Simulation summary

When Ti3SiO in Cmcm, no. 63 is calculated with DFT-r2SCAN, the bulk modulus is 182 GPa.
We ran r2SCAN+rVV10 on Fm-3m NaCl(100) on R-3m NaInS2(10-14) and found that its work of separation is 0.595 J/m², its shortest distance across is 2.78 Å and its interface dipole is -0.425 eV.